First-principles data

1. ordered Hf0.5Ti0.5O2 (space group I-4m2): r²SCAN volume of the unit cell (12 atoms) 151.8 Å³
2. Ni2SnO4 (space group Fd-3m): r²SCAN (remark: not the ground state) volume of the unit cell (56 atoms) 620.3 Å³
3. niobium trisulfide-I: r2SCAN+rVV10 volume of the unit cell (Z = 4) 307.4 Å³
4. TlPaBr6 (space group C2/m): r2SCAN+rVV10 volume of the unit cell 585.6 Å³, number of formula units Z 2, volume per atom 36.60 Å³
5. Cs3KH4 (space group Cmmm): LDA volume of the unit cell 434.7 Å³, number of formula units Z 2
6. Ga7P2Sb5 (space group R3m): GGA-PBEsol volume of the unit cell (hexagonal axes) 1094 Å³, number of formula units Z 3
7. SrCa3Ag6In2 (space group R3m): HSE volume of the unit cell (hexagonal axes) 871.5 Å³, number of formula units Z 3, volume per atom 24.21 Å³
8. Na2HgSnTe4 (space group C2): r2SCAN+rVV10 volume of the unit cell 596.3 Å³, number of atoms in the cell 16
9. CaYAsS (space group R3m): r²SCAN volume of the unit cell (hexagonal axes) 291.6 Å³, number of atoms in the cell 12
10. SmSF (space group P4/nmm): r²SCAN volume of the unit cell (6 atoms) 103.3 Å³
11. In2ZnSiO4 (space group C2/m): MACE-MPA-0 (machine-learned potential) volume of the unit cell 205.6 Å³, number of atoms in the cell 16
12. RhAlSi (space group P21/m): r²SCAN volume of the unit cell 92.88 Å³, number of formula units Z 2, volume per atom 15.48 Å³
13. KHI2 (space group I4/mcm): LDA volume of the unit cell 490.4 Å³, number of atoms in the cell 16
14. BaMn2Bi2 (space group I4/mmm): r²SCAN volume of the unit cell 300.0 Å³, number of atoms in the cell 10
15. In2GaN2As (space group P3m1): GGA-PBEsol volume of the unit cell 105.2 Å³, number of formula units Z 1
16. B2 ruthenium aluminide (space group Pm-3m): SCAN volume of the unit cell (Z = 1) 26.22 Å³
17. YTaO4 (space group P-4m2): GGA-PBEsol volume of the unit cell (Z = 1) 67.19 Å³
18. TiZn7 (space group Fm-3m): GGA-PBEsol volume of the unit cell 463.0 Å³, number of formula units Z 4, volume per atom 14.47 Å³
19. iron orthogermanate (space group Fd-3m): PBE+U volume of the unit cell 623.8 Å³, number of formula units Z 8
20. CuNi3O4 (space group Cmmm): r²SCAN volume of the unit cell (16 atoms) 146.6 Å³
21. ordered In0.75Al0.25As0.5Sb0.5 (space group Fmm2): GGA-PBEsol volume of the unit cell (32 atoms) 956.2 Å³
22. CaAu7Si2 (space group Cmmm): r²SCAN volume of the unit cell 728.4 Å³, number of formula units Z 4
23. LiSc2Ag (space group Fm-3m): GGA-PBE volume of the unit cell 323.8 Å³, number of atoms in the cell 16, volume per atom 20.24 Å³
24. TaNbCN (space group P4/mmm): SCAN volume of the unit cell 43.82 Å³, number of formula units Z 1